DFT results

Within HSE06+D3(BJ), C12H32N2Se9 (space group C2) is found to have a calculated E_g of 2.57 eV.
BeN4Si2Zn (space group No. 82) was studied in DFT (r2SCAN), where its calculated E_g equals 4.04 eV.
Al2GaLi3S6 (space group No. 8) was studied in DFT (LDA), where its calculated E_g equals 1.65 eV.
BiCrCuO6Sc (space group No. 8) was studied in hybrid DFT (HSE06) (remark: doubtful), where its calculated E_g equals 1.34 eV.